| formula | symmetry | method | relative change in magnetic moment per unit volumetric strain, (dM/M)/(dV/V) | bulk modulus (K) [GPa] |
|---|---|---|---|---|
| Ni9RuAl2 | P4/mmm | r2SCAN meta-GGA | 1.30 | 207 |
| CuMg14MnO16 | Pmmm | r²SCAN+U | 0.20 | 168 |